DFT results

Calculations on Ag1 Co4 Ga5 in P4/mmm with r2SCAN yield a hyperbolic spectral bandwidth Δ(ħω) of 0.00 eV and a mean interband ε″ (800–2500 nm) of 24.
Calculations on Cr1 O9 Sr3 Ta2 in P-3m1 with r2SCAN+U yield a hyperbolic spectral bandwidth Δ(ħω) of 0.00 eV and a mean interband ε″ (800–2500 nm) of 0.89.
Calculations on Ni3 Y2 Zn1 in P63/mmc with r2SCAN yield a hyperbolic spectral bandwidth Δ(ħω) of 0.00 eV and a mean interband ε″ (800–2500 nm) of 42.
With r2SCAN, we obtain for Ca2 Cu2 Pt1 in Immm a hyperbolic spectral bandwidth Δ(ħω) of 0.00 eV and a mean interband ε″ (800–2500 nm) of 19.
With r2SCAN, we obtain for Cu1 Mg6 Pd1 in I4/mmm a hyperbolic spectral bandwidth Δ(ħω) of 0.00 eV and a mean interband ε″ (800–2500 nm) of 35.
Calculations on Zr4RhPd in P4/mmm with r2SCAN yield a hyperbolic spectral bandwidth Δ(ħω) of 0.00 eV and a mean interband ε″ (800–2500 nm) of 39.
With r2SCAN, we obtain for Mg1 Pd1 Ti1 in P4/nmm a hyperbolic spectral bandwidth Δ(ħω) of 0.00 eV and a mean interband ε″ (800–2500 nm) of 31.
With r2SCAN, we obtain for Ga7 Mg3 in C2/m a hyperbolic spectral bandwidth Δ(ħω) of 0.00 eV and a mean interband ε″ (800–2500 nm) of 91.
With r2SCAN, we obtain for Au1 Ca2 Pt3 Si4 in P-4m2 a hyperbolic spectral bandwidth Δ(ħω) of 0.00 eV and a mean interband ε″ (800–2500 nm) of 40.
Calculations on Rh5 Ru4 V4 in I4/m with r2SCAN yield a hyperbolic spectral bandwidth Δ(ħω) of 0.00 eV and a mean interband ε″ (800–2500 nm) of 83.
Calculations on La2 Mg1 Pd4 Sn3 in P-4m2 with r2SCAN yield a hyperbolic spectral bandwidth Δ(ħω) of 0.00 eV and a mean interband ε″ (800–2500 nm) of 33.
With r2SCAN, we obtain for Ba1 Mg9 Zn3 in C2/m a hyperbolic spectral bandwidth Δ(ħω) of 0.00 eV and a mean interband ε″ (800–2500 nm) of 67.